Calculated properties

Crystal  Space group  Method  Result
LaY2Mg2  Cmcm  r²SCAN  cohesive energy 3.19 eV atom⁻¹; mass per unit volume 4.00 g cm⁻³
YSbTe  Pnma  r2SCAN+rVV10  cohesive energy 4.49 eV atom⁻¹; mass per unit volume 6.66 g cm⁻³; E_form (SOC) -1.272 eV atom⁻¹
NaBr7  P-1  r2SCAN+rVV10  cohesive energy 1.86 eV atom⁻¹; mass per unit volume 3.82 g cm⁻³